Simulation summary

At the r2SCAN meta-GGA level, HgZnSe2 (space group I-42d) shows a unit cell volume of 413.5 Å³ and a number of atoms in the cell of 16.